MS1 predicts that ZrSi5C6 (R3, rhombohedral) has a cell volume V (hexagonal axes, 36 atoms) of 404.7 Å³.

HSE06+D3(BJ) gives AsFCl2 (Cm, monoclinic) (remark: doubtful: it relaxed to a cell whose proportions differ from the given one's by over 8%) a cell volume V (Z = 2) of 209.9 Å³ and a volume per atom of 26.24 Å³.

DFT-PBE predicts that BaSeO4 (F-43m) has a cell volume V (24 atoms) of 465.8 Å³.

DFT-PBE predicts that rutile vanadium dioxide (P42/mnm, tetragonal) has a cell volume V of 59.85 Å³ and a number of formula units Z of 2.

DFT-r2SCAN gives ZnGaNS (Pmc21, orthorhombic) a cell volume V (8 atoms) of 120.7 Å³ and a volume per atom of 15.09 Å³.

DFT-PBEsol gives Fr4Mg2Se3S (Cm, monoclinic) a cell volume V of 732.8 Å³ and a number of formula units Z of 2.

rev-vdW-DF2 gives PtSnMoSe6 (platinum tin molybdenum selenide) (R3, rhombohedral) a cell volume V (hexagonal axes, Z = 3) of 625.8 Å³ and a volume per atom of 23.18 Å³.

PET-OMat-S (machine-learned potential) gives GaAlNAs (P3m1, trigonal) a cell volume V of 66.16 Å³ and a number of atoms in the cell of 4.

HISS+SOC predicts that GaAl3AsP3 (P3m1) has a cell volume V of 166.6 Å³ and a number of atoms in the cell of 8.

DFT-PBEsol predicts that BaMn2As2 (I4/mmm) has a cell volume V (10 atoms) of 208.7 Å³ and a volume per atom of 20.87 Å³.

DFT-r2SCAN predicts that Y3Ru2Al (P4/mmm) has a cell volume V (6 atoms) of 125.9 Å³.

r2SCAN+rVV10 predicts that stannite-type Cu2HgSnTe4 has a cell volume V of 475.8 Å³ and a number of formula units Z of 2.